DFT results

Within r²SCAN+rVV10, Na2SiO2(OH)2·5H2O in P21 is found to have a shear modulus μ of 17.3 GPa, a tensile modulus of 45.0 GPa, a Poisson's ratio ν of 0.30, a density of 1.92 g cm⁻³, an incompressibility K of 37.8 GPa and a universal anisotropic index of 0.10. When Na2SiO3(H2O)6 (phase not stated) is measured, the density is 1.807 g/cm³.